Calculated properties

Task: estimate the PBEsol+DMFT result for orthorhombic VNbP₂ (Pmc2₁) (using the VWP₂ cell parameters).
Answer: Sommerfeld constant 3.928 mJ/(mol K²)

Q: What does PBEsol+DMFT give for cubic TiCo₂Al (Fm3̄m) (using the TiAg₂Al cell parameters)?
A: The Sommerfeld constant is 51.92 mJ/(mol K²).

Q: What does PBEsol+DMFT give for orthorhombic TiTaCo₄Pt₂ (Pmm2)?
A: The Sommerfeld constant is 28.992 mJ/(mol K²).

Q: What does PBEsol+DMFT give for hexagonal ScPdGa (P6̄m2)?
A: The Sommerfeld constant is 3.420 mJ/(mol K²).